1. orthorhombic intermetallic NiPdCu₈In₂ (space group Immm, #71): SG4 unit cell volume 315.4 Å³, number of formula units Z 2
2. CaBi4Ti4O15 (space group Cmc21): r2SCAN meta-GGA cell volume 1209 Å³, number of formula units Z 4, volume per atom 12.59 Å³